Computed values

Task: estimate the r2SCAN+rVV10 result for cubic Pa3Sb4 [I-43d].
Answer: hull distance 0.0 meV atom⁻¹, atomization energy per atom 5.19 eV atom⁻¹, theoretical density 10.21 g cm⁻³ and formation energy with SOC -0.677 eV atom⁻¹

Task: estimate the r²SCAN result for triclinic RbSnAlF6 [P1].
Answer: bulk modulus B_0 24 GPa

Task: estimate the r2SCAN+rVV10 with HSE06 band edges result for the SiO2(001) (I-42d)/Ge(111) interface.
Answer: valence band offset (SiO2 relative to Ge) -4.14 eV and conduction band offset (SiO2 relative to Ge) 3.02 eV

Q: What does r2SCAN+rVV10 give for monoclinic Pt2VSe6 [P21/m]?
A: The V magnetic moment is 1.32 μ_B.